Simulation summary

We ran DFT-r2SCAN on Np2Ir3Ge (P63/mmc) and found that its volume of the unit cell (12 atoms) is 215.0 Å³ and its volume per atom is 17.92 Å³. We ran DFT-PBE on CuLiO (Cmme) and found that its cell volume (Z = 4) is 153.8 Å³. When GaLa2NiSi2 (Imm2) is calculated with DFT-PBEsol, the cell volume V (Z = 2) is 249.7 Å³. We ran DFT-r2SCAN on CsO8TaV2 (P2_1/m) and found that its cell volume (Z = 4) is 822.2 Å³ and its volume per atom is 17.13 Å³. When CuI (copper(I) iodide) (P-3m1) is calculated with r²SCAN+D3(BJ), the unit cell volume (Z = 2) is 104.6 Å³. When LaInO3 (lanthanum indate) (Imma) is calculated with DFT-HSE06, the volume of the unit cell (Z = 4) is 281.9 Å³ and the volume per atom is 14.09 Å³. We ran DFT-PBEsol on C3TiV2 (P-3m1) and found that its cell volume V is 54.48 Å³ and its number of atoms in the cell is 6. When Ge3Pd2Sc2 (Cmcm) is calculated with DFT-r2SCAN, the unit cell volume (Z = 4) is 491.5 Å³. When Co2N5TaZr2 (C2/m) is calculated with DFT-r2SCAN, the unit cell volume (Z = 2) is 222.2 Å³ and the volume per atom is 11.11 Å³. When As2BeCdP2Sr4 (Pm) is calculated with MACE-MPA-0 (machine-learned potential), the unit cell volume (10 atoms) is 285.5 Å³. We ran DFT-r2SCAN on CuAu2Te4 (C2/m) and found that its volume of the conventional unit cell (Z = 2) is 341.9 Å³. When FeNb6Sb2 (P-62m) is calculated with MACE-MPA-0 (machine-learned potential), the unit cell volume is 164.5 Å³ and the number of formula units Z is 1. When CRh3Y (Pm-3m) is calculated with DFT-r2SCAN, the unit-cell volume (5 atoms) is 71.50 Å³ and the volume per atom is 14.30 Å³. When CdHgTe2 (R3m) is calculated with DFT-r2SCAN, the conventional cell volume (hexagonal axes) is 848.9 Å³ and the number of atoms in the cell is 24. We ran PET-OMat-S (machine-learned potential) on Ag2BaS4Sn (C2/m) and found that its unit cell volume (16 atoms) is 389.4 Å³. We ran optB88-vdW on CuAu-ordered InGaSb2 (P-4m2) and found that its unit cell volume is 134.0 Å³ and its number of formula units Z is 1. When AuB24O48Sc7 (C2) is calculated with DFT-r2SCAN, the volume of the conventional unit cell (Z = 2) is 1798 Å³. We ran BLYP on PtNi3Ge4 (Pm) and found that its volume of the unit cell (8 atoms) is 126.0 Å³. When AuPt (P6_3/mmc) is calculated with DFT-PBEsol, the cell volume is 63.88 Å³, the number of formula units Z is 2 and the volume per atom is 15.97 Å³. We ran DFT-r2SCAN on Al2Ni (P-3m1) and found that its volume of the conventional unit cell is 40.28 Å³ and its number of formula units Z is 1. We ran SevenNet-0 (machine-learned potential) on GeSi3W2 (Cmmm) and found that its unit cell volume is 338.7 Å³ and its number of formula units Z is 4. We ran DFT-r2SCAN on RuP4 (ruthenium tetraphosphide) (C222_1) and found that its volume of the unit cell is 310.6 Å³, its number of formula units Z is 4 and its volume per atom is 15.53 Å³. We ran PET-OMat-S (machine-learned potential) on AuCuNi2 (P4/mmm) and found that its unit cell volume is 51.12 Å³ and its number of atoms in the cell is 4. When BiNa3Nb2O9 (P-3m1) is calculated with DFT-HSE06, the volume of the conventional unit cell (Z = 1) is 189.4 Å³.